DFT results

r2SCAN+D3(BJ)-ATM gives RuO2 (P42/mnm) a conventional cell volume of 62.11 Å³ and a number of formula units Z of 2.
r2SCAN+U gives Mn$_4$OF$_6$ (#137) a volume of the unit cell of 264.9 Å³ and a number of atoms in the cell of 22.
LDA gives RuAg (Pmma) a cell volume (Z = 2) of 59.39 Å³ and a volume per atom of 14.85 Å³.
LDA gives ordered CuIn$_{0.5}$Al$_{0.5}$Se$_{1.5}$S$_{0.5}$ (#1) a unit cell volume (8 atoms) of 170.6 Å³ and a volume per atom of 21.33 Å³.